{"compound": "B5C2", "space_group": "C2", "method": "the RPA on formation and cohesion (on r²SCAN's orbitals)", "random-phase-approximation (RPA) formation energy [eV/atom]": -0.08, "cohesive energy in the random-phase approximation [eV/atom]": 6.11}